Calculated properties

At the r2SCAN meta-GGA level, Cu6MgOF11 in P1 shows a distance between the nearest copper and oxygen atoms of 1.81 Å, a distance between the nearest copper and fluorine atoms of 1.89 Å and a distance between the nearest magnesium and fluorine atoms of 1.92 Å. According to HSE06 hybrid DFT, holes in Ba2PrSbO6 in R-3 has a S at carrier concentration 1e+18 cm⁻³ and T = 900 K of 880 μV/K, a S at carrier concentration 1e+19 cm⁻³ and T = 900 K of 682 μV/K, a S at carrier concentration 1e+20 cm⁻³ and T = 900 K of 483 μV/K and a S at carrier concentration 1e+21 cm⁻³ and T = 900 K of 286 μV/K. At the HSE06 with spin–orbit coupling level, Ba4SrTe5 in R-3m shows an intrinsic a-axis thermopower at 900 K of -341 μV/K. According to r2SCAN shifted to the HSE06 gap, monoclinic KCoTiSe3 in P21/m, no. 11 has a calculated optical absorption onset relative to E_g of 0.11 eV, an absorption threshold for vertical transitions at α = 10 μm⁻¹ of 1.23 eV, an α_direct at λ = 589 nm of 29 per μm and a theoretical maximum power conversion efficiency of a 0.5 μm thick solar cell from direct absorption of 25.6 %. According to DFT-LDA, InF in Fm-3m has a directional harmonic mean hole mass ⟨1/m_h*⟩⁻¹ of 0.113 m_0. According to HSE06 hybrid DFT, I-42d CuInS2(103) on I-42d CuAlSe2(103), fit 4 (remark: not checked against measurements) has a VBO (CuInS2 relative to CuAlSe2) of -0.04 eV and a CBO (CuInS2 relative to CuAlSe2) of -1.15 eV. According to HSE06 hybrid DFT, monoclinic Na3Ni2OsO6 in C2/m, no. 12 has a size of the largest magnetic moment inside any nickel atomic sphere of 1.68 μ_B and a size of the largest magnetic moment inside any osmium atomic sphere of 1.51 μ_B. According to GIPAW in r2SCAN-L, on the structure from r2SCAN, Al2S3 in R-3c (element: Al) has an average ²⁷Al chemical shift of 12 ppm and a maximum ²⁷Al CSA span Ω of 5 ppm. According to r2SCAN+rVV10, monoclinic BaPt2SnBi in P21/m, no. 11 has a Ba 5p orbital occupancy per atom of 6.0, a Ba 5p-band center vs. E_F (occupied states) of -13.52 eV, a Pt 5d orbital occupancy per atom of 9.2, a Pt 5d-band center vs. E_F (occupied states) of -3.25 eV, a Sn 5s orbital occupancy per atom of 1.5 and a Sn 5s-band center vs. E_F (occupied states) of -7.59 eV. According to r2SCAN meta-GGA, hexagonal CaPt4B in P6/mmm, no. 191 has a η_Q(B) of 0.00. According to r2SCAN meta-GGA, Mn2FeRu in F-43m has an enthalpy of formation of 0.00 eV per atom. At the HSE06 hybrid DFT level, ScPtP in P21/m shows a bandgap calculated with spin–orbit coupling (SOC) of 0.00 eV. At the r2SCAN with HSE06 band edges level, a Si vacancy defect in orthorhombic Cd2SiAs4 in Pnma, no. 62 (remark: further charges may be stable) shows a (0/+) donor level above the valence band of 0.01 eV, a (0/+) donor level below the conduction band of 0.76 eV, a (2-/0) transition level above the valence band of 0.25 eV and a (2-/0) transition level below the conduction band of 0.52 eV. At the r2SCAN with spin–orbit coupling level, monoclinic La2Co2Sn in C2/c, no. 15 shows a MAE/V of 0.19 MJ/m³. At the r2SCAN+rVV10 with HSE06 band edges level, the cubic LaP (100)/rhombohedral AgInO2 (01-12) heterojunction shows a VBO (LaP relative to AgInO2) of 1.81 eV and a CBO (LaP relative to AgInO2) of 0.27 eV. According to r2SCAN+U, cubic Cu2MgMn3O8 in P4332, no. 212 has a zz component of the Cu electric-field-gradient tensor in its principal axis system of 2.51 ×10²¹ V/m², a η_Q(Cu) of 0.00, a magnitude of the Cu quadrupole coupling constant of 13.4 MHz, a Cu NQR frequency ν_NQR (highest line) of 6.68 MHz, a zz component of the Mg electric-field-gradient tensor in its principal axis system of -1.33 ×10²¹ V/m² and a η_Q(Mg) of 0.00. At the r2SCAN+U level, monoclinic Y2CrTiO6 in P21/c, no. 14 shows an average Bader charge of Y of 2.23 e, an average Bader charge of Cr of 1.85 e, an average Bader charge of Ti of 2.03 e and an average Bader charge of O of -1.39 e. According to r2SCAN+rVV10 shifted to the HSE06 gap, monoclinic C2H2BF3IN in P21/c, no. 14 has an absorption threshold for vertical transitions at α = 1 μm⁻¹ of 4.05 eV, a calculated optical absorption onset relative to E_g of 0.07 eV, an absorption threshold for vertical transitions at α = 10 μm⁻¹ of 6.41 eV, an α_direct at λ = 589 nm of 0.00 per μm and a theoretical maximum power conversion efficiency of a 0.5 μm thick solar cell from direct absorption of 0.0 %. According to r2SCAN with HSE06 band edges, a Si atom occupying a N lattice site in triclinic Ba4TiN4 in P-1, no. 2 (Wyckoff position 2i (0.08, 0.64, 0.14), chemical potentials set by the decomposition products) has a defect formation energy of the +2 charge state for E_F at the valence band edge of 3.81 eV, a defect formation energy of the +1 charge state for E_F at the valence band edge of 4.52 eV, a defect formation energy of the 0 charge state for E_F at the valence band edge of 5.37 eV and a defect formation energy of the -1 charge state for E_F at the valence band edge of 6.21 eV. At the HSE06 hybrid DFT level, monoclinic Fe2Mn in C2/m, no. 12 (uniaxial strain ∥ [010]: -1.5%) shows a magnetic moment per atom of 0.00 Bohr magnetons per atom. At the DFT (PBEsol) level, tetragonal Ta4WTi in P4/mmm, no. 123 shows a near-Fermi-level density of states (DOS, window half-width ≈ 0.2 eV) of 1.416 states/eV per atom, a modulus of rigidity (Hill average) of 52.25 GPa, an E_VRH of 144.3 GPa, a stiffness matrix element C11 of 268.8 GPa, a stiffness matrix element C12 of 178.5 GPa and a stiffness matrix element C13 of 165.1 GPa. At the r2SCAN+rVV10 level, a Sb atom occupying a Mg lattice site in tetragonal Mg2AgInS4 in I-42m, no. 121 (sublattice concentration 1/10) (remark: doubtful: the moment doesn't fit the electron count, so bands are partly filled on this k-mesh) shows a calculated widest DOS gap near the Fermi level E_F of 1.803 eV and a calculated E_LUMO − E_HOMO of 0.000 eV. At the PET-OMat-S (machine-learned potential) level, cubic ScRhNiLi in F-43m, no. 216 (remark: without LO-TO splitting) shows a highest optical phonon frequency at Γ of 405 1/cm. At the r2SCAN+rVV10 level, monoclinic Cs3TmBi2S6 in C2/m, no. 12 shows a volume per atom of 29.3 Å^3/atom.